DFT results

r2SCAN+U+rVV10 gives Br₂Cl₄NiRb₂ in I4/mmm an EFG Vzz (Rb) of 0.46 ×10²¹ V/m², an EFG asymmetry parameter η at the Rb site of 0.00, an absolute value of eQV_zz/h at the rubidium nucleus of 1.49 MHz, a Rb NQR frequency ν_NQR (highest line) of 0.746 MHz, an EFG Vzz (Ni) of -1.22 ×10²¹ V/m² and an EFG asymmetry parameter η at the Ni site of 0.00. r2SCAN+rVV10 predicts that C₆H₁₆Cl₂N₁₂O in Cmc2₁ has a number of electrons in occupied 2p states per C atom of 1.9, a centre of gravity of the occupied C 2p states with respect to the top of the valence band of -6.46 eV, a number of electrons in occupied 1s states per H atom of 0.5, a centre of gravity of the occupied H 1s states with respect to the top of the valence band of -7.26 eV, a number of electrons in occupied 2p states per O atom of 5.0 and a centre of gravity of the occupied O 2p states with respect to the top of the valence band of -3.70 eV. mBEEF gives InSc₂Zr in P4/mmm ((001) in-plane biaxial strain of +2%) a calculated bandgap energy of 0.00 eV. r2SCAN with HSE06 band edges gives a vanadium monovacancy (v_V) in O₉V₂Zn₄ in P2₁ (at (0.14, 0.17, 0.0) on Wyckoff site 2a, growth optimized to form this defect) (remark: further charges may be stable) a formation energy (charge +1, Fermi level at VBM) of 4.29 eV, a formation energy (charge 0, Fermi level at VBM) of 5.76 eV, a formation energy (charge -1, Fermi level at VBM) of 7.86 eV, a formation energy (charge -2, Fermi level at VBM) of 10.10 eV, a formation energy (charge -3, Fermi level at VBM) of 12.49 eV and a formation energy (charge -4, Fermi level at VBM) of 14.78 eV. HSE06+D3(BJ) gives Ti4SnS7Se3 in P3m1 (on the lattice of Hf4SnS7Se3) a calculated Eg^dir of 0.877 eV. r2SCAN+rVV10 gives KPuSe₂ in R3̄m a saturation magnetisation μ_0M_s of 0.48 T. r2SCAN+rVV10 gives Mg2HgTe3 in Cc an effective mass mn* for electrons 2° away from [101] of 0.17 m0, a conduction-band effective mass along b of 0.19 m0 and an effective mass mn* for electrons 2° away from [101̄] of 0.20 m0. r2SCAN+rVV10 predicts that AsOF in P21 has an As–F nearest-neighbor distance of 1.77 Å and an As–O nearest-neighbor distance of 1.78 Å. r²SCAN predicts that Ni5Sn in Cmmm has a cell volume per atom of 11.9 Å3/atom. LMBJ gives chalcopyrite cadmium silicon phosphide a me* of 0.37 m0. r²SCAN gives AlPt₄Sc₂Si in Amm2 a modulus of elasticity in shear of 67.7 GPa, an E of 180 GPa, a negative ratio of transverse to axial strain of 0.33, a calculated density of 11.9 g/cc, a B of 174 GPa and a universal anisotropy index (5G_V/GR + KV/KR − 6) of 1.6. r²SCAN predicts that CGe₆Sc₁₀ in P3̄1m has a number of electrons in occupied 3d states per Sc atom of 1.8, a band center ε_3d − EF of occupied Sc states of -1.93 eV, a number of electrons in occupied 4s states per Ge atom of 1.4, a band center ε_4s − EF of occupied Ge states of -8.60 eV, a number of electrons in occupied 4p states per Ge atom of 3.4 and a band center ε_4p − EF of occupied Ge states of -2.41 eV. r2SCAN+rVV10 predicts that C₂₈H₂₂Cl₄O₄ in P1̄ has a ΔEf of -0.17 eV per atom. HSE06 predicts that AlPS4 in I-4 has a clamped-ion dielectric permittivity ε(∞) of 4.57, a refraction index of 2.14, an optical birefringence of 0.022, a R (below Eg) of 0.131 and an electronic polarizability of 17.7 Å³ per formula unit. r²SCAN predicts that Ga₃Ru₄Sc₂ in C2/m (remark: metallic, and in good metals electrons carry most of the heat) has a ratio of bulk to shear moduli (K/G) of 2.43, a P-wave velocity VP of 5.44 km/s, a shear wave velocity of 2.80 km/s, an average speed of sound of 3.14 km/s, a Debye temperature of 378 K and a minimum lattice thermal conductivity of 1.0 W/(m·K). OFR2 predicts that AgCuIn2Te4 in I-4 (at 3 GPa) has a cell volume per atom of 29.6 Å3/atom. r2SCAN+D3(BJ) predicts that S₃Se₂TeTi₃ in P3m1 has a D(E) averaged from about 0.2 eV below to about 0.2 eV above EF of 0.468 states/eV per atom. r2SCAN+rVV10 gives C₃H₃IO₂ in Cmce a calculated bandgap energy of 2.84 eV. r²SCAN predicts that Ti3NiSi3 in C2/m has an imaginary part of the interband dielectric function at 3 eV of 14 and an imaginary part of the interband dielectric function at 5 eV of 10. r2SCAN+rVV10 gives BiMg₄RbSb₂ in P4/mmm an EFG Vzz (Rb) of 0.37 ×10²¹ V/m², an EFG asymmetry parameter η at the Rb site of 0.00, an absolute value of eQV_zz/h at the rubidium nucleus of 1.18 MHz, a Rb NQR frequency ν_NQR (highest line) of 0.592 MHz, an EFG Vzz (Mg) of -1.76 ×10²¹ V/m² and an EFG asymmetry parameter η at the Mg site of 0.33. r²SCAN predicts that GaIn₂Zn in R3m has a worst-axis ρ0λ of 10.1 ×10⁻¹⁶ Ω m². r²SCAN gives Al₃CoMg₃Si₂ in P6̄2m an elastic stiffness C11 of 149 GPa, an elastic stiffness C12 of 41.9 GPa, an elastic stiffness C13 of 77.2 GPa, an elastic stiffness C33 of 83.1 GPa and an elastic stiffness C44 of 66.8 GPa. r²SCAN predicts that Cu₄InMg in F4̄3m (remark: metallic, and in good metals electrons carry most of the heat) has an electronic heat conductivity λe at 300 K by the Wiedemann–Franz–Lorenz law of 82 W/(m·K), a ratio of bulk to shear moduli (K/G) of 3.01, a P-wave velocity VP of 4.63 km/s, a shear wave velocity of 2.22 km/s, an average speed of sound of 2.50 km/s, a Debye temperature of 307 K and a minimum lattice thermal conductivity of 0.86 W/(m·K). r²SCAN predicts that 2H-YCuO2 in P63/mmc has a calculated density of 5.00 g/cc, an energy relative to competing phases of 20 meV per atom and a cohesion energy of 6.02 eV per atom. r²SCAN predicts that C₂CoLaMn in I4̄m2 has a Fermi-level density of states of 0.36 per eV per atom. r2SCAN+U shifted to the HSE06 gap predicts that iron(III) fluoride in Fd3̄m has a direct-transition absorption onset at α = 10 × 10⁴ cm⁻¹ of 5.40 eV, a 589 nm absorption coefficient due to k-conserving transitions of 0.00 per μm and a limiting efficiency of a 0.5-micrometre-thick solar cell based on the direct absorption spectrum of 0.0 %. r2SCAN+rVV10 gives 3R-WS2 in R3m (at 300 K) a median heat-carrier speed in the least thermally conductive direction of 1.1 km/s and a median lifetime of the phonons responsible for heat conduction along the hardest heat-flow direction of 90 ps. r2SCAN+rVV10 predicts that Ba₃BiLaS₆ in R3̄c has a Bi–S nearest-neighbor distance of 2.78 Å, a La–S nearest-neighbor distance of 2.92 Å and a Ba–S nearest-neighbor distance of 3.16 Å. r²SCAN predicts that AlFe₂Ge in Fm3̄m has a calculated bandgap energy of 0.00 eV. optB86b-vdW+U gives C₆H₈Cl₂N₂Ni in P2/c a calculated Eg^dir of 2.649 eV. r²SCAN predicts that a neutral Y monovacancy (V_Y) in antiperovskite CSnY₃ (Y-rich) has a formation energy of 1.87 eV. r2SCAN+rVV10 gives Sr3Ni in Cmcm a mean Sr Bader volume of 33.7 Å³ and a mean Ni Bader volume of 49.4 Å³.